Computed values

Q: What does PBEsol give for a neutral carbon interstitial defect in tetragonal ordered Hf0.5Zr0.5Zn (space group P4/mmm) (32 atoms per supercell, pure elements as reference)?
A: The formation energy E_f is 0.19 eV.